Simulation summary

Calculations on SnSi2 (I41/amd) with SevenNet-0 (machine-learned potential) (remark: doubtful: it relaxed to a cell whose proportions differ from the given one's by over 8%) yield a conventional cell volume (Z = 4) of 253.0 Å³.
With r2SCAN+D3, we obtain for rhombohedral Bi2Se3 (R-3m) a unit cell volume (hexagonal axes) of 436.2 Å³, a number of formula units Z of 3 and a volume per atom of 29.08 Å³.
Calculations on MnNaO4 (I41/a) with DFT (r2SCAN) yield a volume of the conventional unit cell of 309.4 Å³ and a number of formula units Z of 4.
With r2SCAN+U, we obtain for FeCuAg2O4 (P2/m) a volume of the conventional unit cell (Z = 1) of 96.72 Å³.
With DFT (r2SCAN), we obtain for ordered Ba0.5Sr0.5Al3 (Pmma) a unit cell volume of 401.1 Å³ and a number of atoms in the cell of 16.
With PET-OMat-S (machine-learned potential), we obtain for VLaNaO4 (P4/nmm) (remark: not the ground state) a unit-cell volume of 186.5 Å³ and a number of formula units Z of 2.
With r2SCAN+rVV10, we obtain for In4SeS3 (Pmn21) a volume of the conventional unit cell of 482.9 Å³ and a number of formula units Z of 2.
With DFT-PBE, we obtain for Zr2NiZnGe2 (Immm) a volume of the unit cell (Z = 2) of 201.0 Å³.